Computed values

We ran PBEsol on Ga5P2As2Sb (I-4m2) and found that its elastic constant C13 is 49.90 GPa, its elastic constant C33 is 111.0 GPa, its elastic constant C44 is 53.04 GPa, its Poisson's ratio from the Hill-averaged bulk and shear moduli is 0.246, its estimated Vickers hardness (empirical correlation) is 6.499 GPa and its polycrystalline longitudinal elastic wave velocity v_l is 5.054 km/s.

When YHfPt2 (P4/mmm) is calculated with r2SCAN, the elastic constant C13 is 113.5 GPa, the elastic constant C33 is 217.6 GPa, the elastic constant C44 is 28.48 GPa, the Poisson's ratio from the Hill-averaged bulk and shear moduli is 0.376, the polycrystalline longitudinal elastic wave velocity v_l is 3.774 km/s and the transverse sound velocity v_t of the polycrystalline aggregate is 1.683 km/s.

We ran PBEsol on NbMnPd6 (P4/mmm) (P = 10 GPa) and found that its elastic constant C13 is 202.2 GPa, its elastic constant C33 is 340.7 GPa, its elastic constant C44 is 142.3 GPa, its maximum atom-resolved spin moment is 3.978 μB, its Poisson's ratio from the Hill-averaged bulk and shear moduli is 0.314 and its polycrystalline longitudinal elastic wave velocity v_l is 5.814 km/s.

We ran HSE06 on TiAg2Sb (P4/mmm) and found that its elastic constant C13 is 66.79 GPa, its elastic constant C33 is 133.3 GPa, its elastic constant C44 is 37.91 GPa, its Poisson's ratio from the Hill-averaged bulk and shear moduli is 0.325, its polycrystalline longitudinal elastic wave velocity v_l is 4.266 km/s and its transverse sound velocity v_t of the polycrystalline aggregate is 2.173 km/s.

When MgSc2Ni (P4/mmm) is calculated with PBEsol, the elastic constant C13 is 57.04 GPa, the elastic constant C33 is 58.58 GPa, the elastic constant C44 is 48.40 GPa, the Poisson's ratio from the Hill-averaged bulk and shear moduli is 0.310, the polycrystalline longitudinal elastic wave velocity v_l is 5.200 km/s and the transverse sound velocity v_t of the polycrystalline aggregate is 2.731 km/s.

When GaAl4N5 (R3m) is calculated with PBEsol, the elastic constant C13 is 83.22 GPa, the elastic constant C33 is 431.1 GPa, the elastic constant C44 is 99.92 GPa, the Poisson's ratio from the Hill-averaged bulk and shear moduli is 0.256, the estimated Vickers hardness (empirical correlation) is 17.56 GPa and the polycrystalline longitudinal elastic wave velocity v_l is 9.583 km/s.

We ran LDA on Ba2ScAuO4 (P4/mmm) and found that its elastic constant C13 is 52.93 GPa, its elastic constant C33 is 258.8 GPa, its elastic constant C44 is 12.19 GPa and its Poisson's ratio from the Hill-averaged bulk and shear moduli is 0.347.

When CaCu2SiO4 (I-42m) is calculated with PBEsol+U+D4 (remark: doubtful: it relaxed to a cell whose proportions differ from the given one's by over 8%), the elastic constant C13 is 106.3 GPa, the elastic constant C33 is 94.17 GPa, the elastic constant C44 is 49.38 GPa, the Poisson's ratio from the Hill-averaged bulk and shear moduli is 0.375, the polycrystalline longitudinal elastic wave velocity v_l is 5.691 km/s and the transverse sound velocity v_t of the polycrystalline aggregate is 2.542 km/s.

We ran r2SCAN on Ta4Fe2NiPtSn4 (I-4) and found that its elastic constant C13 is 113.8 GPa, its elastic constant C33 is 305.6 GPa, its elastic constant C44 is 81.03 GPa, its Poisson's ratio from the Hill-averaged bulk and shear moduli is 0.293, its polycrystalline longitudinal elastic wave velocity v_l is 4.937 km/s and its transverse sound velocity v_t of the polycrystalline aggregate is 2.673 km/s.

We ran HISS+SOC on Cs2Ca2SbBi (P4mm) and found that its elastic constant C13 is 11.39 GPa, its elastic constant C33 is 26.24 GPa, its elastic constant C44 is 5.95 GPa, its Poisson's ratio from the Hill-averaged bulk and shear moduli is 0.269, its polycrystalline longitudinal elastic wave velocity v_l is 2.669 km/s and its transverse sound velocity v_t of the polycrystalline aggregate is 1.501 km/s.

When SrAu2Ga (R-3m) is calculated with PBEsol, the elastic constant C13 is 38.08 GPa, the elastic constant C33 is 72.85 GPa, the elastic constant C44 is 19.35 GPa, the unscreened plasma energy averaged over polarisation directions is 6.315 eV, the unscreened plasma energy in the basal plane is 7.420 eV and the ρ_0λ averaged over transport directions is 11.88 10⁻¹⁶ Ω m².

When SrLa2HfO6 (R3) is calculated with PBEsol, the elastic constant C13 is 67.96 GPa, the elastic constant C33 is 117.4 GPa, the elastic constant C44 is 47.03 GPa, the Poisson's ratio from the Hill-averaged bulk and shear moduli is 0.310, the polycrystalline longitudinal elastic wave velocity v_l is 5.072 km/s and the transverse sound velocity v_t of the polycrystalline aggregate is 2.660 km/s.

When VCuSn2 (P4/mmm) is calculated with PBEsol (remark: not the ground state; doubtful), the elastic constant C13 is 98.85 GPa, the elastic constant C33 is 166.1 GPa, the elastic constant C44 is 27.43 GPa, the Poisson's ratio from the Hill-averaged bulk and shear moduli is 0.400, the polycrystalline longitudinal elastic wave velocity v_l is 4.072 km/s and the transverse sound velocity v_t of the polycrystalline aggregate is 1.665 km/s.

When TaPt2Al (P4/mmm) is calculated with PBEsol, the elastic constant C13 is 219.6 GPa, the elastic constant C33 is 275.1 GPa, the elastic constant C44 is 130.3 GPa, the Poisson's ratio from the Hill-averaged bulk and shear moduli is 0.363, the polycrystalline longitudinal elastic wave velocity v_l is 4.456 km/s and the transverse sound velocity v_t of the polycrystalline aggregate is 2.066 km/s.

We ran PBEsol on Ca2MgS3 (P-3m1) and found that its elastic constant C13 is 41.25 GPa, its elastic constant C33 is 118.7 GPa, its elastic constant C44 is 47.86 GPa, its Poisson's ratio from the Hill-averaged bulk and shear moduli is 0.237, its polycrystalline longitudinal elastic wave velocity v_l is 6.769 km/s and its transverse sound velocity v_t of the polycrystalline aggregate is 3.974 km/s.

We ran r2SCAN on MgPtPd2 (P4/mmm) and found that its elastic constant C13 is 145.6 GPa, its elastic constant C33 is 206.9 GPa, its elastic constant C44 is 81.25 GPa, its Poisson's ratio from the Hill-averaged bulk and shear moduli is 0.351, its polycrystalline longitudinal elastic wave velocity v_l is 4.451 km/s and its transverse sound velocity v_t of the polycrystalline aggregate is 2.134 km/s.

When ZrIrCuZn (I-4m2) is calculated with PBEsol, the elastic constant C13 is 166.0 GPa, the elastic constant C33 is 236.2 GPa, the elastic constant C44 is 70.22 GPa, the unscreened plasma energy averaged over polarisation directions is 3.128 eV, the unscreened plasma energy in the basal plane is 3.291 eV and the unscreened plasma frequency along c is 2.774 eV.

When MoFeGa (I4mm) is calculated with r2SCAN (remark: doubtful), the elastic constant C13 is 188.0 GPa, the elastic constant C33 is 284.1 GPa, the elastic constant C44 is 142.4 GPa, the Poisson's ratio from the Hill-averaged bulk and shear moduli is 0.299, the polycrystalline longitudinal elastic wave velocity v_l is 6.203 km/s and the transverse sound velocity v_t of the polycrystalline aggregate is 3.320 km/s.

We ran PBEsol on MgNi2Al (P4/mmm) and found that its elastic constant C13 is 116.9 GPa, its elastic constant C33 is 165.1 GPa, its elastic constant C44 is 100.3 GPa, its Poisson's ratio from the Hill-averaged bulk and shear moduli is 0.314, its polycrystalline longitudinal elastic wave velocity v_l is 6.127 km/s and its transverse sound velocity v_t of the polycrystalline aggregate is 3.191 km/s.